Computed values

Formula, Space group, Theory, Shortest Co–Ge distance [Å], Shortest Y–Ge distance [Å], Shortest Ca–Ge distance [Å]
CaCo4Ge4Y, P4/mmm, r2SCAN, 2.32, 3.08, 3.10